First-principles data

Calculations on Cr₃SrSi (space group Pmma) with PET-OMat, harmonic, on a structure that the potential relaxed and DFT didn't yield a frequency of the softest zone-centre optic mode with a machine-learning interatomic potential (negative when imaginary) of -26 cm⁻¹, a ML-potential frequency of the top Gamma-point phonon excluding the LO shift of 384 cm⁻¹, a lowest cell-doubling zone-boundary phonon frequency (MLIP, imaginary modes shown as negative) of -23 cm⁻¹, an imaginary soft-mode frequency from an ML potential (most negative value, 0 if none) of -26 cm⁻¹ and a maximum phonon frequency (machine-learning potential) of 399 cm⁻¹.